Computed values

| Compound | Symmetry | Case | Functional | Remark | Result | measured |
|---|---|---|---|---|---|---|
| alpha-BeO | - | - | PBE0 | - | computed minimum direct band gap 10.39 eV | band gap = 10.5 eV |
| Mg<sub>2</sub>CaF<sub>6</sub> | C2/m | at 600 K | r²SCAN | - | median mean free path of heat carriers 5.5 nm; median v<sub>g</sub> of heat-carrying phonons 3.0 km/s; median heat-carrier lifetime 1.6 ps | - |
| CdSe(110) (F-43m) on an InAs(110) (F-43m) substrate | - | - | HSE06 | this method missed its lab check | conduction band lineup (CdSe measured from InAs) 0.26 eV | - |
| Ga<sub>2</sub>HgSe<sub>2</sub> | R-3m | conduction electrons | HSE06 + spin-orbit coupling | - | Seebeck coefficient (1e+18 cm⁻³ doping, 600 K) -543 μV K⁻¹; Seebeck coefficient (1e+19 cm⁻³ doping, 600 K) -347 μV K⁻¹; Seebeck coefficient (1e+20 cm⁻³ doping, 600 K) -169 μV K⁻¹; Seebeck coefficient (1e+21 cm⁻³ doping, 600 K) -67 μV K⁻¹ | - |
| InSbS | Cm | holes | r2SCAN + spin-orbit coupling | The undoped crystal's own electrons and holes change the coefficient by 10 μV/K or more up to 10¹⁸ per cm³ at 900 K, and the second set's often at heavier doping and lower temperature too. Those values hang on the gap, and on giving electrons and holes the same relaxation time. r2SCAN usually makes a gap too narrow. HSE06 gives these bands a gap of 1.22 eV | Seebeck coefficient (1e+18 cm⁻³ doping, 600 K) 583 μV K⁻¹; Seebeck coefficient (1e+19 cm⁻³ doping, 600 K) 385 μV K⁻¹; Seebeck coefficient (1e+20 cm⁻³ doping, 600 K) 192 μV K⁻¹; Seebeck coefficient (1e+21 cm⁻³ doping, 600 K) 61 μV K⁻¹ | - |
| AsI<sub>3</sub>F<sub>6</sub> | P-1 | - | r2SCAN+rVV10 | - | hole mass m<sub>h</sub> at 10 degrees from [111] 1.4 mₑ; hole effective mass at 30° from the normal to the bc plane 2.4 mₑ; hole mass m<sub>h</sub> at 18 degrees from [01−1] 40 mₑ | - |
| non-crystalline Ti<sub>49</sub>W<sub>33</sub>Zr<sub>18</sub> | - | - | r²SCAN | a learned potential made the glass | ρ 9.341 g cm⁻³; mean coordination number 12.5; average bond length d<sub>avg</sub> 2.949 Å; formation energy E<sub>f</sub> 0.179 eV atom⁻¹ | - |
| AlGaAg<sub>2</sub> | R3m | - | r²SCAN | - | 400–700 nm absorption cross section per volume of a sphere in water in the small-particle limit 8.7 μm²/μm³; 700–1350 nm absorption cross section per volume of a sphere in water in the small-particle limit 2.6 μm²/μm³ | - |
| monoclinic SiCH2Cl3 | #14 | - | r2SCAN+rVV10 | - | splitting of the top two valence bands 0.00 eV | - |
| La2Pd3CuP4 | P-4m2 | - | r²SCAN | - | La 5d contribution to N(E<sub>F</sub>) in states per eV per La atom 0.25; La 4f contribution to N(E<sub>F</sub>) in states per eV per La atom 0.081; Pd 4d contribution to N(E<sub>F</sub>) in states per eV per Pd atom 0.21; Cu 3d contribution to N(E<sub>F</sub>) in states per eV per Cu atom 0.11; P 3p contribution to N(E<sub>F</sub>) in states per eV per P atom 0.26 | - |
| AuZn(100) (Pm-3m)/GeAsSe(001) (Pnna) interface | - | - | r2SCAN+rVV10 with HSE06 band edges | this method failed a lab check: a barrier's change between two metals on one substrate | φ<sub>Bn</sub> 0.752 eV; φ<sub>Bp</sub> 1.53 eV | - |
| AgNdAs<sub>2</sub> | Pnma | - | r²SCAN | - | unscreened plasma frequency 2.29 eV; Fermi velocity v<sub>F</sub> (rms) 6.22 ×10⁵ m/s; ρ<sub>0λ</sub> product 61.8 ×10⁻¹⁶ Ω m²; minimum plasma frequency 0.70 eV; highest plasma frequency ω<sub>p</sub> in any direction 3.23 eV; ρλ product along the best axis 33.6 ×10⁻¹⁶ Ω m² | - |